First-principles data

Al2(C8H22N2)(PO4)2F2 in P-1, element: O by BSE on r2SCAN => Bethe-Salpeter exciton binding energy Eb of the first O 1s absorption peak -0.5 eV, oxygen K-edge XANES linear dichroic signal 1.40 Mb